DFT results

ordered Rb0.5K0.5FeCl4 (C2/m) was studied in r2SCAN+U+rVV10, where its distance to the next valence band of its spin equals 0.01 eV.
Within r2SCAN+U, MgFe2O2(BO3) (Pbam) is found to have a distance to the next valence band of its spin of 0.00 eV.
Within r2SCAN+rVV10, CsNaNpTe3 (P21/m) is found to have a distance to the next valence band of its spin of 0.04 eV.
Within r²SCAN, GdCuO2 (P63/mmc) is found to have a distance to the next valence band of its spin of 0.00 eV.